First-principles data

When NH$_4$SmHP$_3$O$_{10}$ (P$\bar{1}$) is calculated with r2SCAN+rVV10, the nearest-neighbour H–O distance is 1.01 angstrom, the nearest-neighbour N–H distance is 1.02 angstrom, the nearest-neighbour P–O distance is 1.49 angstrom and the nearest-neighbour Sm–O distance is 2.35 angstrom. When HgCd$_2$Cl$_6$ (C2/m) is calculated with r2SCAN+rVV10, the E$_f$ is -1.2 eV per atom. We ran MGGAC on Ba2HfS2Te2 (I4/mmm) and found that its orientationally averaged effective hole mass (harmonic average) is 0.396 m_e. We ran DFT-r2SCAN on ordered Mg$_{0.5}$Zn$_{2.5}$Hf$_2$ (P4/mmm) and found that its E$_f$ is -0.2 eV per atom. When TaZn$_2$Ga$_4$ (I4/mmm) is calculated with DFT-r2SCAN, the colour parameter L* is 73, the color coordinate a* is -5, the CIELAB b* (+ yellow, − blue) is -5 and the colour coordinate C* (CIELAB) is 7. When Ba2NiTeO6 (Fm-3m) is calculated with r2SCAN+U, the Te 5p orbital occupancy per atom is 1.2, the occupied Te 5p band center relative to the valence band maximum is -5.21 eV, the O 2p orbital occupancy per atom is 5.2 and the occupied O 2p band center relative to the valence band maximum is -1.92 eV. We ran r2SCAN+U on Li2Ni3RhO8 (C2/m) and found that its theoretical density is 5.11 g/cm3 and its energy above the convex hull of competing phases is 16 meV per atom. We ran DFT-HSE06 on the (100) facet of triclinic F₁₁H₂KTi₂ (P-1, no. 2) (2 F termination above F, from the bulk band edges) and found that its E$_{vac}$ − E$_{VBM}$ is 11.5 eV. When Tl2TiCl6 (Fm-3m) is measured, the formation enthalpy is -1330 kJ/mol. We ran r2SCAN+rVV10 on Tl$_2$TiCl$_6$ (Fm$\bar{3}$m) and found that its energy above the convex hull is 0.0 meV per atom, its energy of cohesion is 3.62 eV per atom, its theoretical density is 4.86 g/cm3 and its E$_{form}$ (SOC) is -1.632 eV per atom. We ran DFT-r2SCAN on BaLaGa$_4$ (Immm) and found that its E$_f$ is -0.7 eV per atom. We ran DFT-r2SCAN on La$_3$Rh$_4$Sn$_4$ (I$\bar{4}$3m) and found that its total spin magnetic moment with spin-orbit coupling is 1.11 μB per formula unit. We ran DD-PBE0 on a neutral Ge-on-Si antisite (site 1 of 5) in Ge2Si9C (Cm) (48-atom cell) and found that its calculated width of the largest electronic gap close to E$_F$ is 0.781 eV and its calculated electronic gap between occupied and empty levels is 0.781 eV. We ran DFT-r2SCAN on CaSc2Ni3 (P4/mmm) and found that its electric field gradient V$_{zz}$ at Ca is -2.76 ×10²¹ V/m², its electric field gradient asymmetry η at the calcium nucleus is 0.00, its magnitude of the Ca quadrupole coupling constant is 2.72 MHz, its highest Ca NQR frequency is 0.584 MHz, its electric field gradient V$_{zz}$ at Sc is 1.46 ×10²¹ V/m² and its electric field gradient asymmetry η at the scandium nucleus is 0.00. We ran DFT-r2SCAN on ThCuPO (P4/nmm) and found that its solar energy absorption of an opaque layer is 62 %, its daylight transmittance of a 10 nm film is 30 %, its spectral width of the hyperbolic regime is 0.00 eV and its average interband dielectric loss factor ε″ over the 800–2500 nm band is 3.7. When AgSnSbS$_4$ (Imma) is calculated with DFT-r2SCAN, the bulk elastic modulus is 61 GPa. When SrCePuN$_3$ (P2$_1$/m) is calculated with DFT-r2SCAN, the electron band mass is 10.00 m_e. We ran DFT-r2SCAN on SrCuCrSe3 (P21/m) and found that its electric field gradient V$_{zz}$ at Sr is 2.27 ×10²¹ V/m², its electric field gradient asymmetry η at the strontium nucleus is 0.71, its magnitude of the Sr quadrupole coupling constant is 16.8 MHz, its highest Sr NQR frequency is 2.67 MHz, its electric field gradient V$_{zz}$ at Cu is -1.01 ×10²¹ V/m² and its electric field gradient asymmetry η at the copper nucleus is 0.84. When ZnTi$_2$Se$_4$ (Fd$\bar{3}$m) is calculated with DFT-r2SCAN, the calculated band gap is 0.0 eV. We ran r2SCAN+rVV10 on Cs$_2$TlSb$_2$Cl$_9$ (P$\bar{3}$m1) and found that its electron band mass is 0.73 m_e. When SnTa$_2$O$_6$ (C2/c) is calculated with DFT-r2SCAN, the net magnetization is 0.0 Bohr magnetons per atom. When Ag2MgGeTe4 (I-4) (temperature: 300) is calculated with DFT-r2SCAN, the LTC in the direction of easiest heat flow at 300 K from the phonon Boltzmann equation at the r2SCAN level is 1.07 W/(m·K), the mean κ$_{lat}$ at 300 K with no phonon–isotope scattering (r2SCAN phonon BTE) is 1.08 W/(m·K), the four-phonon contribution to the total scattering rate of heat-carrying phonons at 300 K (r2SCAN) is 25 %, the phonon mean free path at 50% cumulative lattice thermal conductivity at 300 K (BTE, r2SCAN) is 65.5 nm, the phononic thermal conductivity κ$_{ph}$ parallel to the crystallographic a axis at 300 K from the BTE at the r2SCAN level is 1.07 W/(m·K) and the κ$_{lat}$,b (300 K, BTE, r2SCAN) is 1.07 W/(m·K). When RbHgF (P4/nmm) is calculated with PBEsol+D3 (remark: doubtful: it relaxed to a cell whose proportions differ from the given one's by over 8%; without LO-TO splitting), the highest-frequency Γ mode without LO–TO splitting is 215 cm-1. When melt-quenched amorphous Al$_{0.53}$La$_{0.38}$Zr$_{0.09}$O$_{1.55}$ is calculated with r2SCAN+rVV10 (remark: a learned potential made the glass), the optical dielectric constant is 3.52 and the relative permittivity ε$_r$ (static) is 16.0. When Hf$_6$RhIn$_2$ (P$\bar{6}$2m) is calculated with DFT-r2SCAN, the interband contribution to ε$_2$ at 0.5 eV is 47, the interband contribution to ε$_2$ at 0.75 eV is 32, the interband contribution to ε$_2$ at 1 eV is 25, the interband contribution to ε$_2$ at 1.25 eV is 21, the interband contribution to ε$_2$ at 1.5 eV is 19 and the interband contribution to ε$_2$ at 2 eV is 17.